With HSE06 under pressure (with r²SCAN+rVV10's cells and pressures), we obtain for tetragonal Cl₄Cs₂I₂Pt [I4/mmm] a volume deformation potential aV of the smallest direct HSE06 gap of 3.64 eV. Calculations on K2ZnSiTe4 [C2] with HSE06 under pressure (with r²SCAN's cells and pressures) yield a volume deformation potential aV of the smallest direct HSE06 gap of 0.36 eV. Calculations on orthorhombic ClCs₅S₂ [Pna2₁] with HSE06 under pressure (with r²SCAN+rVV10's cells and pressures) yield a volume deformation potential aV of the smallest direct HSE06 gap of -3.00 eV. With HSE06 under pressure (with r²SCAN+rVV10's cells and pressures), we obtain for hexagonal Cs₂Pt [P6₃/mmc] a volume deformation potential aV of the smallest direct HSE06 gap of 0.00 eV.